DFT results

| Formula | Space group | Method | Absorption cross section per particle volume (C_abs/V) for a small sphere immersed in water, 400 to 700 nm [μm²/μm³] | Absorption cross section per particle volume (C_abs/V) for a small sphere immersed in water, 700 to 1350 nm [μm²/μm³] |
|---|---|---|---|---|
| Mg8Pd2Sn3 | Cmmm | r²SCAN | 14 | 3.1 |